Simulation summary

| compound | space group | theory | net magnetic moment μ [Bohr magnetons per atom] |
|---|---|---|---|
| PbSO3 | P21/m | r2SCANh | 0.00 |
| Pt2ScZr | Fm-3m, #225 | GGA-PBE | 0.00 |
| Bi2Cs2InK | Ibam, #72 | GGA-PBE | 0.00 |
| O3Sn2 | P2_1/c, #14 | r²SCAN | 0.00 |
| KNb2O5 | P2_1/m, #11 | r²SCAN | 0.00 |
| O7ScVW | R3m, #160 | r²SCAN | 0.00 |
| MgCrPBr | Pmm2 | r²SCAN | 1.00 |
| ILa | P6_3/mmc, #194 | r²SCAN | 0.00 |